DFT results

[DFT (r2SCAN)] Zr₂PtSi₂ (zirconium platinum silicide) in Immm: energy above the ground-state hull = 34 meV atom⁻¹, cohesive energy (E_coh) = 6.38 eV atom⁻¹, electronic density of states at the Fermi level N(EF) = 0.48 per eV per atom, bare Sommerfeld coefficient = 5.65 mJ/(mol K²), ρ = 8.51 g/cm3, E_form (SOC) = -1.096 eV atom⁻¹
[r2SCAN+U] NaPu₄Cl₁₀ (sodium plutonium chloride) in I4/m: energy above the ground-state hull = 0.0 meV atom⁻¹, electronic density of states at the Fermi level N(EF) = 0.82 per eV per atom, bare Sommerfeld coefficient = 28.8 mJ/(mol K²), ρ = 5.55 g/cm3, density of states at the Fermi energy including spin-orbit interaction = 0.98 per eV per atom
[DFT (r2SCAN)] SmIr2Si2 in I4/mmm (remark: 4f levels left out): energy above the ground-state hull = 0.0 meV atom⁻¹, electronic density of states at the Fermi level N(EF) = 0.38 per eV per atom, bare Sommerfeld coefficient = 4.50 mJ/(mol K²), ρ = 11.71 g/cm3, E_form (SOC) = -1.154 eV atom⁻¹
[DFT (r2SCAN)] Li₂SrAg₂Sb₂ (lithium strontium silver antimonide) in R-3m: energy above the ground-state hull = 0.0 meV atom⁻¹, cohesive energy (E_coh) = 2.93 eV atom⁻¹, electronic density of states at the Fermi level N(EF) = 0.08 per eV per atom, bare Sommerfeld coefficient = 1.26 mJ/(mol K²), ρ = 5.73 g/cm3, E_form (SOC) = -0.680 eV atom⁻¹